First-principles data

Q: What does r2SCAN+D3(BJ) give for BaVZnF6 (P312) (remark: another spin order may be lower)?
A: The magnetic moment per formula unit is 3.00 μB.

Task: estimate the DFT-r2SCAN result for CaRh4Bi12 (Im-3).
Answer: total spin moment 0.00 μB/formula unit

Q: What does DFT-PBE give for Mg2TiMnO6 (P4/mmm) (remark: not the ground state)?
A: The magnetic moment is 3.05 μB/formula unit.

Task: estimate the DFT-HSE06 result for ZnAl2SnAs4 (I-42m).
Answer: magnetic moment per formula unit 0.00 μB

Task: estimate the DFT-r2SCAN result for Ba2Ge (Fm-3m).
Answer: total magnetic moment per formula unit 0.00 μB

Task: estimate the DFT-r2SCAN result for CoGa2SSe3 (P1) (remark: not the ground state).
Answer: net magnetic moment 3.00 μB/formula unit

Task: estimate the r2SCANh result for ZnAlON (I212121).
Answer: total spin moment 0.00 μB/formula unit

Task: estimate the DFT-r2SCAN result for Ba2Ta2Nb3O9 (P4/mmm).
Answer: magnetic moment 0.00 μB/formula unit

Q: What does r2SCAN+rVV10 give for Ac2AgS (Cmcm)?
A: The net magnetic moment is 0.00 μB/formula unit.

Q: What does r2SCANh give for RbLiWO4 (F-43m)?
A: The net magnetic moment is 0.00 μB per formula unit.

Q: What does DFT-r2SCAN give for MgMnO2 (I41/amd)?
A: The net magnetisation is 0.00 μB per formula unit.

Task: estimate the DFT-r2SCAN result for Ti3SnB4 (P-6m2).
Answer: total magnetic moment per formula unit 0.00 μB

Task: estimate the DFT (LDA) result for SbVSe4 (P-6m2) (remark: another spin order may be lower).
Answer: total magnetic moment per formula unit 0.84 μB

Q: What does r2SCAN+U+rVV10 give for CuAu2O4 (I4_1/a)?
A: The magnetic moment per formula unit is 1.00 μB.

Q: What does BEEF-vdW give for Fe2Ni (Pnma)?
A: The total magnetic moment per formula unit is 5.88 μB.

Task: estimate the DFT-HSE06 result for MnFeAuAl (F-43m) (remark: another spin order may be lower).
Answer: net moment per formula unit 5.47 μB

Q: What does r2SCAN+rVV10 give for K5CuO2Te (P4/mmm)?
A: The total magnetic moment per formula unit is 0.00 μB.

Task: estimate the r2SCAN+D4 result for HgU2O7 (R3m).
Answer: total magnetic moment 0.00 μB per formula unit

Task: estimate the r2SCAN+rVV10 result for HgOsCl6 (C2/c).
Answer: total magnetic moment per formula unit 0.00 μ_B

Task: estimate the DFT-PBEsol result for Co4AgIr (P4/mmm) (remark: another spin order may be lower).
Answer: total spin moment 6.12 μB/formula unit

Q: What does DFT (LDA) give for monoclinic wolframite-type cupric tungstate (P2/c) (remark: not the ground state)?
A: The magnetic moment per formula unit is 0.00 μB.

Q: What does DFT-r2SCAN give for NbOsSi (Pnma)?
A: The magnetic moment is 0.00 μB/formula unit.

Task: estimate the DFT-r2SCAN result for TiFePtGa (F-43m).
Answer: net magnetic moment 0.00 μB/formula unit

Q: What does r2SCAN+rVV10 give for Ni3TlGeS2 (R-3m) (remark: the magnetic order is undecided)?
A: The net magnetic moment is 0.4 μB per formula unit.